In5Te6 in R-3m by r²SCAN+rVV10, from the Fermi surface → average plasma frequency 4.13 eV
Hg3Cd5S8 in P3m1, trigonal, P3m1-ordered, unlike-pair fraction 12% by LDA → volume 24.2 Å^3/atom
Au14MnGe in Amm2, orthorhombic, neutral Mn-on-Au antisite (Mn_Au) (site 6 of 7), calculated in a cell of 32 atoms by r²SCAN → density of electronic states g(E) within roughly 0.4 eV on either side of the Fermi level 0.337 states/eV per atom, spin polarisation of the electronic states near the Fermi level -4.15 %, net μ_spin per cell 12.86 μB, maximum atom-resolved spin moment 4.443 μB
SnInPt5 in P4/mmm, tetragonal by r²SCAN → ρ × λ (worst axis) 18.6 ×10⁻¹⁶ Ω m²
BiSrSe2F(112) slab in P4/nmm, tetragonal, top layer SrSe, then Bi, from the bulk band edges by r²SCAN+rVV10 → conduction band minimum below the vacuum level 3.91 eV
WAm6O12 in R-3, rhombohedral by r²SCAN → W-site V_zz 16.4 ×10²¹ V/m², quadrupole asymmetry parameter for tungsten 0.00
Pt2Mo2Se7Te in P3m1, trigonal, same cell size and shape as Zr2Pt2Se7Te by rVV10 (remark: doubtful: two programs disagree under rVV10) → magnetic moment 0.35 Bohr magnetons per atom
HfGa2-type Al2Ti by r²SCAN, from the Fermi surface → average plasma frequency 3.37 eV